Calculated properties

Q: What does r2SCAN give for trigonal Pd<sub>3</sub>CuAg<sub>2</sub> in P-3m1?
A: The free-carrier plasma frequency is 6.22 eV, the RMS Fermi velocity is 6.82 ×10⁵ m/s, the ρλ is 9.67 ×10⁻¹⁶ Ω m², the smallest intraband plasma frequency is 5.44 eV, the Drude plasma energy (maximum over directions) is 6.58 eV and the ρλ product along the best axis is 8.09 ×10⁻¹⁶ Ω m².

Task: estimate the r2SCAN result for orthorhombic V<sub>3</sub>AlB<sub>4</sub> in Pmmm.
Answer: free-carrier plasma frequency 3.69 eV, RMS Fermi velocity 3.31 ×10⁵ m/s, ρλ 13.2 ×10⁻¹⁶ Ω m², smallest intraband plasma frequency 2.52 eV, Drude plasma energy (maximum over directions) 4.32 eV and ρλ product along the best axis 10.3 ×10⁻¹⁶ Ω m²

Q: What does r2SCAN give for tetragonal Rh<sub>5</sub>Pt<sub>4</sub>Ga<sub>4</sub> in I4/m?
A: The free-carrier plasma frequency is 2.99 eV, the RMS Fermi velocity is 2.41 ×10⁵ m/s, the ρλ is 14.6 ×10⁻¹⁶ Ω m², the smallest intraband plasma frequency is 2.80 eV, the Drude plasma energy (maximum over directions) is 3.34 eV and the ρλ product along the best axis is 12.0 ×10⁻¹⁶ Ω m².

Q: What does r2SCAN give for hexagonal Ba<sub>2</sub>Ca<sub>3</sub>Si<sub>7</sub> in P-62m?
A: The free-carrier plasma frequency is 2.35 eV, the RMS Fermi velocity is 4.74 ×10⁵ m/s, the ρλ is 43.7 ×10⁻¹⁶ Ω m², the smallest intraband plasma frequency is 0.98 eV, the Drude plasma energy (maximum over directions) is 3.83 eV and the ρλ product along the best axis is 17.1 ×10⁻¹⁶ Ω m².

Q: What does r2SCAN+U give for tetragonal Co<sub>2</sub>O(PO<sub>4</sub>) in I4<sub>1</sub>/amd?
A: The free-carrier plasma frequency is 0.93 eV, the RMS Fermi velocity is 1.95 ×10⁵ m/s, the ρλ is 117 ×10⁻¹⁶ Ω m², the smallest intraband plasma frequency is 0.85 eV, the Drude plasma energy (maximum over directions) is 1.08 eV and the ρλ product along the best axis is 99.1 ×10⁻¹⁶ Ω m².

Q: What does r2SCAN+rVV10 give for CsTlPbBi2 in I-4m2?
A: The free-carrier plasma frequency is 2.00 eV, the RMS Fermi velocity is 4.62 ×10⁵ m/s, the ρλ is 59.2 ×10⁻¹⁶ Ω m², the smallest intraband plasma frequency is 1.86 eV, the Drude plasma energy (maximum over directions) is 2.27 eV and the ρλ product along the best axis is 45.7 ×10⁻¹⁶ Ω m².

Task: estimate the r2SCAN result for hexagonal ScPt<sub>2</sub>Ga in P6<sub>3</sub>/mmc.
Answer: free-carrier plasma frequency 4.83 eV, RMS Fermi velocity 5.10 ×10⁵ m/s, ρλ 12.3 ×10⁻¹⁶ Ω m², smallest intraband plasma frequency 3.98 eV, Drude plasma energy (maximum over directions) 5.21 eV and ρλ product along the best axis 10.7 ×10⁻¹⁶ Ω m²

Task: estimate the r2SCAN result for TiFeCo2 in P4/mmm.
Answer: free-carrier plasma frequency 4.17 eV, RMS Fermi velocity 4.92 ×10⁵ m/s, ρλ 14.4 ×10⁻¹⁶ Ω m², smallest intraband plasma frequency 3.88 eV, Drude plasma energy (maximum over directions) 4.69 eV and ρλ product along the best axis 11.4 ×10⁻¹⁶ Ω m²